DFT-r2SCAN gives rhombohedral K3Cu3P2 [R-3m, #166] a conventional cell volume (hexagonal axes, Z = 3) of 555.1 Å³.
DFT-PBEsol predicts that monoclinic ordered Si0.5Ge0.5 [Cm, #8] has a cell volume V (16 atoms) of 343.2 Å³ and a volume per atom of 21.45 Å³.
DFT-PBE predicts that trigonal CsTlSnF6 [P3m1, #156] has a cell volume V (Z = 1) of 194.7 Å³.
DFT-r2SCAN gives trigonal GaAl2As3 [P3m1, #156] a volume of the conventional unit cell (Z = 2) of 274.0 Å³ and a volume per atom of 22.84 Å³.
r2SCAN+rVV10 predicts that triclinic C16H15F3N2S [P-1, #2] has a unit cell volume (74 atoms) of 711.1 Å³.
DFT-PBEsol gives trigonal Li5Al4 [P-3m1, #164] a volume of the unit cell (9 atoms) of 143.4 Å³.
DFT-r2SCAN gives monoclinic ZrGeTe3Se [P2_1/m, #11] a unit cell volume of 380.9 Å³ and a number of formula units Z of 2.
MACE-MPA-0+D3(BJ) (machine-learned potential) gives orthorhombic ordered Cd0.25Mg0.75O [Amm2, #38] a conventional cell volume (16 atoms) of 216.6 Å³.
rev-vdW-DF2 gives trigonal WPtS4 [P-3m1, #164] a unit cell volume of 111.3 Å³, a number of atoms in the cell of 6 and a volume per atom of 18.54 Å³.
EAM (force field) predicts that tetragonal WMo9 [P4/mmm, #123] has a unit cell volume of 156.8 Å³ and a number of formula units Z of 1.
DFT-r2SCAN predicts that rock-salt CaTe [Fm-3m] has a cell volume V of 260.9 Å³ and a number of formula units Z of 4.
r2SCAN+U predicts that trigonal MnPtGeO6 [P-31c, #163] has a cell volume of 174.4 Å³ and a number of atoms in the cell of 18.
DFT-PBEsol predicts that rhombohedral Re3SnS4Te4 [R3m, #160] has a conventional cell volume (hexagonal axes) of 873.9 Å³ and a number of formula units Z of 3.
r2SCAN+rVV10 gives Cs2TiNbSe6 [Cm] a unit cell volume (Z = 2) of 593.6 Å³.
DFT-r2SCAN gives tetragonal Zr5Ga2Bi [I4/mcm, #140] a unit cell volume of 681.0 Å³, a number of formula units Z of 4 and a volume per atom of 21.28 Å³.
r2SCAN+rVV10 predicts that Ag2HgSiO4 [I-42m] has a unit cell volume of 228.6 Å³ and a number of atoms in the cell of 16.